First-principles data

Compound & Space group & Method & Theoretical direct gap E$_{g}$^dir [eV] & Theoretical E$_{g}$ (with SOC) [eV] & Theoretical spin-orbit-corrected direct band-gap energy [eV] \\
\hline
PdPtSn$_{2}$Ti$_{2}$ & No. 6 & DFT-HSE06 & 0.98 & 0.88 & 0.95 \\